Compound; Symmetry; Theory; Remark; Result
TiPt3Zn2; P4/mmm; r2SCAN meta-GGA; -; "unit-cell volume 87.42 Å³; number of atoms in the cell 6"
HgCd₅Se₂Te₄; P3m1; DFT (PBE); -; "unit-cell volume 410.4 Å³; number of atoms in the cell 12"
In₅LiLa; P4/mmm; r2SCAN meta-GGA; -; "unit-cell volume 178.3 Å³; number of atoms in the cell 7; volume per atom 25.47 Å³"
zinc-blende CdTe; F-43m; revTPSS; -; unit-cell volume (Z = 4) 282.1 Å³
HfBaP₂; R3̄m; DFT (PBEsol); -; "unit-cell volume (hexagonal axes, 12 atoms) 282.3 Å³; volume per atom 23.53 Å³"
Sb₂ScBiSe₃Te₃; Pm; HSE06+D3; -; "unit-cell volume 593.1 Å³; number of formula units Z 2"
Fr₅I₃BrCl; P4mm; r2SCAN+rVV10; -; "unit-cell volume 447.3 Å³; number of formula units Z 1"
Ta₁₁RuN₁₂; R32; r2SCAN meta-GGA; -; "unit-cell volume (hexagonal axes) 774.0 Å³; number of atoms in the cell 72"
rock salt CrN; Fm3̄m; DFT (PBEsol); not the ground state; "unit-cell volume (Z = 4) 67.33 Å³; volume per atom 8.417 Å³"
GaK₄B₃C₄; Imm2; DFT (PBEsol); -; "unit-cell volume (Z = 2) 308.9 Å³; volume per atom 12.87 Å³"
LiNaB₂O₄; I4̄; PBE+D3(BJ); doubtful: the cell isn't fully relaxed; "unit-cell volume 382.4 Å³; number of formula units Z 6"
HfZrCa₂O₆; P4/mmm; MACE-MPA-0 (machine-learned potential); -; "unit-cell volume 141.1 Å³; number of formula units Z 1"